formula & symmetry & case & method & remark & result \\
\hline
LaNiO6Br & P312 & - & r2SCAN & not the ground state & bulk modulus B 140 GPa \\
Ag2Pd3Sn2 & R3m & on the lattice of Mg2Pd3Sn2 & r2SCAN & - & average nearest-neighbor distance ⟨dNN⟩ 2.721 Å; average distance from the Ag site to its first coordination shell 2.984 Å \\